r2SCAN run on Zr-Ti-W compound ZrTiW (Imma, no. 74) finished: Bader volume averaged over Zr sites = 16.8 Å³, Bader volume averaged over Ti sites = 13.1 Å³, Bader volume averaged over W sites = 25.9 Å³